DFT results

Within DFT (PBEsol), Cd7S2Se2Te3 [R3m] is found to have a cell volume (hexagonal axes, 42 atoms) of 1242 Å³.

Al2Ga3P3As2 [R3m, No. 160] was studied in r2SCAN+rVV10, where its cell volume (hexagonal axes, 30 atoms) equals 634.5 Å³.

Within DFT (r2SCAN), KLiZrS3 [P21/m] is found to have a cell volume of 279.0 Å³, a number of formula units Z of 2 and a volume per atom of 23.25 Å³.

Mg4NbO5 [I4/m] was studied in MACE-MPA-0 (machine-learned potential), where its cell volume equals 206.1 Å³ and its number of atoms in the cell equals 20.

Sc4ZrAg [P4/mmm] was studied in MACE-MPA-0 (machine-learned potential), where its cell volume equals 139.0 Å³, its number of atoms in the cell equals 6 and its volume per atom equals 23.17 Å³.

Be12CON6 [R-3, No. 148] was studied in DFT (r2SCAN), where its cell volume (hexagonal axes, Z = 6) equals 823.2 Å³.

IrTi3Si4 [Pm, No. 6] was studied in DFT (PBEsol), where its cell volume equals 113.1 Å³ and its number of atoms in the cell equals 8.

ZrVCN [R3m, No. 160] was studied in DFT (PBEsol), where its cell volume (hexagonal axes, Z = 3) equals 124.7 Å³.

Within r2SCAN+rVV10, Ba6SbSe2I3 [C2/m, No. 12] is found to have a cell volume of 971.5 Å³, a number of atoms in the cell of 24 and a volume per atom of 40.48 Å³.

Pd7Mg3 [C2/m, No. 12] was studied in DFT (r2SCAN), where its cell volume equals 305.6 Å³ and its number of atoms in the cell equals 20.

Within DFT (PBEsol), ThYP2 [I41/amd, No. 141] is found to have a cell volume (16 atoms) of 373.6 Å³ and a volume per atom of 23.35 Å³.

Pd4W [R-3m, No. 166] was studied in DFT (r2SCAN), where its cell volume (hexagonal axes, 15 atoms) equals 225.8 Å³.

Within DFT (PBEsol), NbTaTiC3 [P3m1, No. 156] is found to have a cell volume of 63.89 Å³ and a number of atoms in the cell of 6.

Within DFT (r2SCAN), CrNa2Te2 [Immm, No. 71] is found to have a cell volume (10 atoms) of 339.5 Å³ and a volume per atom of 33.95 Å³.

Within hybrid DFT (HSE06), InLaCa2N [P4/mmm, No. 123] is found to have a cell volume of 126.5 Å³ and a number of formula units Z of 1.

Within PBE+U, Mn3Cr3Li4O12 [F222, No. 22] is found to have a cell volume (Z = 4) of 857.1 Å³.

Within hybrid DFT (HSE06), AlLiS2 [R-3m, No. 166] is found to have a cell volume (hexagonal axes, 12 atoms) of 188.7 Å³.

PtRhRu2 [I4/mmm, No. 139] was studied in DFT (r2SCAN), where its cell volume equals 111.7 Å³ and its number of atoms in the cell equals 8.

Within DFT-LDA, TaHf5SiC3 [P3m1, No. 156] is found to have a cell volume of 152.7 Å³ and a number of formula units Z of 1.

TiZrSeTe3 [P1] was studied in r2SCAN+D3(BJ), where its cell volume (6 atoms) equals 166.4 Å³ and its volume per atom equals 27.73 Å³.

Within DFT (r2SCAN), BiLaBa2O6 [R-3, No. 148] is found to have a cell volume (hexagonal axes) of 511.9 Å³ and a number of atoms in the cell of 30.

Within DFT (PBE), L10 NiZn [P4/mmm] is found to have a cell volume (2 atoms) of 24.06 Å³.

GeO [P213, No. 198] was studied in DFT-LDA, where its cell volume equals 108.8 Å³, its number of formula units Z equals 4 and its volume per atom equals 13.60 Å³.

NbTaP2 [Pc, No. 7] was studied in DFT (PBEsol), where its cell volume equals 124.0 Å³ and its number of formula units Z equals 2.

Within DFT (r2SCAN), AlCr4V [F-43m, No. 216] is found to have a cell volume of 297.4 Å³ and a number of atoms in the cell of 24.

Within SevenNet-l3i5 (machine-learned potential), WFeN2 [P-6m2, No. 187] is found to have a cell volume of 79.82 Å³, a number of atoms in the cell of 8 and a volume per atom of 9.978 Å³.

Al2Ga3As5 [I-4m2, No. 119] was studied in DFT (r2SCAN), where its cell volume equals 456.0 Å³, its number of formula units Z equals 2 and its volume per atom equals 22.80 Å³.

Within r2SCAN+rVV10, La4SbPTe2 [P2/m, No. 10] is found to have a cell volume (8 atoms) of 259.7 Å³.

Within r2SCAN+D4, Sr2Si5N8 [Pmn21, No. 31] is found to have a cell volume of 361.2 Å³ and a number of formula units Z of 2.

Within r2SCAN+SOC, AgRh2Ca2 [Immm, No. 71] is found to have a cell volume of 210.4 Å³, a number of atoms in the cell of 10 and a volume per atom of 21.04 Å³.

Within r2SCAN+rVV10, ZrNiBi [Cmcm] is found to have a cell volume of 262.7 Å³ and a number of formula units Z of 4.

Within WC, FeRuTi2O6 [R3, No. 146] is found to have a cell volume (hexagonal axes) of 305.3 Å³ and a number of formula units Z of 3.